(NH4)2NaInF6 [Fm-3m] by r²SCAN => compression modulus 51 GPa
Ca₃TeO₆ (tricalcium tellurate) [R3] by r²SCAN => compression modulus 113 GPa
Li₃LaSe₃ [R3̄] by r²SCAN => compression modulus 37 GPa
Ti₃AsTe₃ [P6₃/m] by r2SCAN+rVV10 => compression modulus 52 GPa